Simulation summary

We ran r2SCAN+rVV10 on tetragonal Rb5PdO2I (space group P4/mmm, #123) and found that its density-of-states mass of conduction electrons is 2.1 mₑ, its effective conduction band density of states (300 K) is 7.5e+19 cm^-3, its E_CB2 − E_CB1 is 1.10 eV, its effective hole mass is 5.4 mₑ, its valence-band density-of-states effective mass is 8.3 mₑ and its VB effective density of states at room temperature is 6e+20 cm^-3.